When Ag2ZnSiO4 (I-4) is calculated with DFT-r2SCAN, the shear modulus is 15.0 GPa, the Young's modulus is 43.1 GPa, the Poisson ratio is 0.44, the density is 6.00 g/cm³, the hydrostatic bulk modulus is 116 GPa and the universal anisotropy index is 0.86.
We ran DFT-r2SCAN on ScTiGe (#189) and found that its volume is 19 Å³ per atom.
When C9H10N2O4S (#4) is calculated with r2SCAN+rVV10, the electron mass (along b) is 1.2 m_e, the electron mass (along a) is 4.9 m_e and the electron mass (along c) is 26 m_e.
We ran DFT-r2SCAN on YScPd (#62) and found that its root mean square Fermi speed is 0.21 ×10⁶ m/s, its coupling weighted logarithmic mean phonon energy is 11 meV, its coupling weighted root mean square phonon energy is 15 meV, its lambda times mean square phonon energy is 98 meV², its phonon energy below which half of lambda lies is 11 meV and its highest phonon energy is 28 meV.
We ran DFT-r2SCAN on S (#154) (biaxial ε∥ = +1.5%, (11-20) plane) (remark: doubtful) and found that its mean electron mass is 0.81 electron masses.
When mobile holes (h⁺) in BaCaZnTe3 (#63) is calculated with r2SCAN+SOC, the Seebeck coefficient at 900 K (doping 1e+18 per cm³) is 626 μV/K, the Seebeck coefficient at 900 K (doping 1e+19 per cm³) is 430 μV/K, the Seebeck coefficient at 900 K (doping 1e+20 per cm³) is 242 μV/K and the Seebeck coefficient at 900 K (doping 1e+21 per cm³) is 88 μV/K.
We ran DFT-HSE06 on the (10-10) surface of Sc2Co3Ga (P63/mmc) (8.6 Å film) and found that its net moment is 0.7 μB per atom.
We ran r2SCAN+rVV10 with HSE06 band edges on trigonal CaZn2P2(0001) deposited on monoclinic In6S7(101) and found that its valence offset (film less substrate) is 0.37 eV and its conduction offset (film less substrate) is 1.16 eV.
When Ni5Cu6 (C2/m) is calculated with r2SCAN+SOC, the spin magnetisation is 0.19 T.
We ran DFT-r2SCAN on NdCoH6 (#166) and found that its volume is 8 Å³ per atom.
We ran HISS on ordered Ta0.5Nb0.5P2 (#1) and found that its volume is 16 Å³ per atom.
When W3Mo2O15 (Pnma) is calculated with r2SCAN+rVV10, the energy of formation is -2.2 eV per atom.
When Ca6RhBi2 (#189) is calculated with r2SCAN+rVV10 (remark: metallic, and in good metals electrons carry most of the heat), the bulk over shear modulus is 1.68, the longitudinal sound speed is 3.88 km/s, the transverse sound speed is 2.24 km/s, the mean sound speed is 2.48 km/s, the Debye temperature is 238 K and the minimum lattice thermal conductivity is 0.48 W/(m K).
When HfZr6Zn (#200) is calculated with DFT-r2SCAN, the interband ε2 (3 eV) is 12 and the interband ε2 (5 eV) is 6.7.
We ran HLE17 on Co3In2Ge2 (#71) and found that its density of states within about 0.2 eV of the Fermi level is 0.607 states/eV per atom.
When TbNiGe2 (#63) is calculated with DFT-r2SCAN, the elastic constant (C44) is 65.0 GPa, the elastic constant (C55) is 51.7 GPa and the elastic constant (C66) is 52.7 GPa.
We ran DFT-PBEsol on ordered Zr0.25Ti0.75O2 (#8) and found that its energy of formation is -3.2 eV per atom.
We ran DFT-r2SCAN on Ag2InGaTe4 (#82) (at 8 GPa) and found that its volume is 28 Å³ per atom.
We ran r2SCAN+rVV10 on cubic Rh2P(110)/orthorhombic Ca2GeO4(010) and found that its shortest distance across is 2.12 Å and its interface dipole is 1.80 eV.
We ran derived from AMSET without the carriers' screening of phonons (r2SCAN's bands fitted to HSE06's, with spin-orbit coupling), and from the phonons' Boltzmann equation (r2SCAN+rVV10) on antifluorite Mg2Ge (#225) and found that its peak figure of merit with holes at 300 K for the calculated lattice is 0.059.
When Fe3Rh4Zn(11-20) (#166) (Fe3Rh4Zn-terminated, with Fe3Rh4Zn beneath) is calculated with DFT-r2SCAN, the outer atoms move out from slab middle (Rh) is -0.10 Å, the outer atoms move out from slab middle (Fe) is 0.00 Å and the outer atoms move out from slab middle (Zn) is 0.08 Å.
We ran DFT-r2SCAN on Ba4Al3Ge5(10-10) (#187) (terminated by a half layer of Ba, with Al2Ge (out of Al2Ge2), 3 Ge (out of AlGe3) and 4 Ba beneath) and found that its work function is 2.2 eV.
We ran DFT-r2SCAN on BeZn3Se4 (#121) and found that its shear modulus (Hill average) is 35.75 GPa, its Young's modulus (Hill average) is 91.59 GPa, its elastic constant C11 is 100.9 GPa, its elastic constant C12 is 54.20 GPa and its elastic constant C13 is 54.32 GPa.
We ran DFT-r2SCAN on Na3YSc2Se6 (C2/m) and found that its nearest neighbours (Sc–Se) is 2.74 Å, its nearest neighbours (Y–Se) is 2.84 Å and its nearest neighbours (Na–Se) is 2.93 Å.